We ran PBE+D3(BJ) on MoSTe (space group Cm) and found that its unit cell volume is 251.7 Å³ and its number of formula units Z is 4. When Cl4Cs2Ge (space group C2/m) is calculated with r²SCAN+rVV10, the unit cell volume is 939.4 Å³, the number of formula units Z is 4 and the volume per atom is 33.55 Å³. When manganese disulphide (space group Fd-3m) is calculated with PET-OMat-S (machine-learned potential), the unit cell volume is 882.0 Å³, the number of formula units Z is 16 and the volume per atom is 18.38 Å³. We ran r²SCAN on Ag7Cu3 (space group Amm2) and found that its unit cell volume is 311.6 Å³, its number of formula units Z is 2 and its volume per atom is 15.58 Å³. We ran r²SCAN+rVV10 on InGa7Sb8 (space group F-43m) and found that its unit cell volume is 1869 Å³ and its number of atoms in the cell is 64. When Al2In2N3P (space group Cm) is calculated with BEEF-vdW, the unit cell volume (Z = 2) is 249.8 Å³ and the volume per atom is 15.61 Å³. When CaRh3Sn2 (space group P6/mmm) is calculated with r²SCAN, the unit cell volume is 118.4 Å³, the number of formula units Z is 1 and the volume per atom is 19.74 Å³. We ran r²SCAN on CrO4Pd (space group Cmmm) and found that its unit cell volume is 119.5 Å³ and its number of atoms in the cell is 12. We ran MACE-MPA-0 (machine-learned potential) on Ta4W4SiCN4 (space group C222) and found that its unit cell volume is 344.4 Å³ and its number of formula units Z is 2. We ran GGA-PBEsol on cadmium orthosilicate (space group P-3m1) and found that its unit cell volume (Z = 2) is 183.6 Å³ and its volume per atom is 13.12 Å³. We ran r²SCAN on MgPdTe (space group F-43m) and found that its unit cell volume is 257.4 Å³, its number of atoms in the cell is 12 and its volume per atom is 21.45 Å³. When BaCoNpO5 (space group C2/c) is calculated with r²SCAN+U, the unit cell volume is 517.1 Å³, the number of atoms in the cell is 32 and the volume per atom is 16.16 Å³. We ran r²SCAN+rVV10 on NaMg2HfZr2 (space group P-6m2) and found that its unit cell volume is 143.8 Å³ and its number of atoms in the cell is 6. We ran optB88-vdW on K2CaSnO4 (space group P2/m) and found that its unit cell volume (Z = 1) is 121.0 Å³. We ran PET-OMat-S (machine-learned potential) on Hf3N2O3 (space group Cmcm) and found that its unit cell volume is 450.2 Å³ and its number of atoms in the cell is 32. When Cd6Be2Se5Te3 (space group P3m1) is calculated with PET-OMAD-S (machine-learned potential), the unit cell volume is 438.0 Å³ and the number of atoms in the cell is 16. We ran GGA-PBEsol on SSeZn2 (space group P-4m2) and found that its unit cell volume is 83.14 Å³ and its number of formula units Z is 1. When ferrielectric copper indium phosphorus sulfide is calculated with r²SCAN, the unit cell volume (Z = 4) is 882.0 Å³. We ran PET-MAD-S 1.6+D3(BJ) (machine-learned potential) on B7P3Sb4 (space group R3m) and found that its unit cell volume (hexagonal axes, 42 atoms) is 631.9 Å³. We ran GGA-PBEsol on Cd2Hg2STe3 (space group P3m1) and found that its unit cell volume is 255.5 Å³ and its number of formula units Z is 1. When Cd5S3Te2 (space group Imm2) is calculated with HSE06, the unit cell volume is 580.5 Å³, the number of formula units Z is 2 and the volume per atom is 29.03 Å³. When InNbS2 (space group P-6m2) is calculated with r²SCAN, the unit cell volume (4 atoms) is 80.64 Å³. When Ni4P2Zr (space group P42/mnm) is calculated with r²SCAN, the unit cell volume is 168.6 Å³, the number of formula units Z is 2 and the volume per atom is 12.04 Å³. When FeMnNi (space group I4mm) is calculated with GGA-PBEsol (remark: doubtful), the unit cell volume (Z = 2) is 62.43 Å³. When Mg8Mn2Si5 (space group I4/m) is calculated with r²SCAN+rVV10, the unit cell volume (Z = 2) is 605.1 Å³. When LiOTl (space group R-3m) is calculated with r²SCAN+rVV10, the unit cell volume (hexagonal axes, 18 atoms) is 273.8 Å³. We ran r²SCAN+D3(BJ)-ATM on Ti4O5 (space group I4/m) and found that its unit cell volume is 178.9 Å³ and its number of atoms in the cell is 18. When Pb2SnTe4Zn (space group P4/mmm) is calculated with r²SCAN, the unit cell volume (Z = 1) is 254.8 Å³ and the volume per atom is 31.85 Å³. We ran r²SCAN on CuTi3 (space group Pm-3m) and found that its unit cell volume (Z = 1) is 62.20 Å³ and its volume per atom is 15.55 Å³. We ran r²SCAN on Au3PbPd4 (space group I4/mmm) and found that its unit cell volume (16 atoms) is 270.4 Å³ and its volume per atom is 16.90 Å³. When CoNi2Zn8 (space group Immm) is calculated with r²SCAN, the unit cell volume is 284.0 Å³ and the number of formula units Z is 2. When Al4Ba (space group I4/mmm) is calculated with PET-OMAD-S (machine-learned potential), the unit cell volume (Z = 2) is 229.4 Å³.